compound; symmetry; method; result
Sc₂CoCuSn₂; No. 156; r2SCAN meta-GGA; "ΔE_hull 41 meV atom⁻¹; cohesion energy 4.37 eV/atom; density of states at the Fermi level 0.46 per eV per atom; bare electronic specific heat coefficient γ 6.54 mJ/(mol K²); mass density 6.60 g/cm³; heat of formation with spin-orbit effects included -0.501 eV/atom"
Y₃Si₅; No. 43; r2SCAN meta-GGA; "ΔE_hull 7 meV atom⁻¹; cohesion energy 5.18 eV/atom; density of states at the Fermi level 0.39 per eV per atom; bare electronic specific heat coefficient γ 7.36 mJ/(mol K²); mass density 4.19 g/cm³"